1. LiBaPmSe3 (space group P2_1/m, No. 11): r2SCAN+rVV10 (remark: 4f levels left out) E_hull 6 meV/atom, density ρ 5.10 g/cm3
2. Y3Zn4Ga4 (space group Immm, No. 71): r²SCAN Fermi-level density of states 0.21 per eV per atom
3. KAgF6 (space group R-3m, No. 166): SCAN+rVV10 V/N 14.0 Å³/atom
4. Zr6CoRh5 (space group Immm, No. 71): r²SCAN Bader volume averaged over Zr sites 13.7 Å^3, Bader volume averaged over Co sites 17.4 Å^3, Bader volume averaged over Rh sites 22.2 Å^3
5. LaCoGa6 (space group P4/mmm, No. 123), neutral La antisite on the Co site, 32-atom cell, μ_i = μ_i(pure element): r2SCAN+rVV10 E_form 3.52 eV
6. CsYBe2Br8 (space group R-3, No. 148): r2SCAN+rVV10 shifted to the HSE06 gap refractive index extrapolated to infinite wavelength 1.85, optical permittivity ε_opt 3.41, 589 nm refractive index 1.88, birefringence in the long-wavelength limit 0.006, Δn(589 nm) 0.008, reciprocal dispersive power 31
7. ordered TiSb0.5P0.5 (space group P6_3/mmc, No. 194): r²SCAN density ρ 5.72 g/cm3, formation energy ΔE_cp relative to the most competing phases -62 meV/atom, cohesive energy 4.84 eV atom⁻¹, density of states at the Fermi level 0.35 per eV per atom
8. Cs4Pt2S2TeSe (space group Cm, No. 8): WC computed band gap 0.93 eV